{"formula": "A-gadolinia (0001)", "case": "11.9-Å-thick slab", "xc": "GGA-PBE", "CBM depth below vacuum [eV]": 2.92, "measured": "Gd2O3 (Ia-3): surface electron affinity = 2.5 eV"}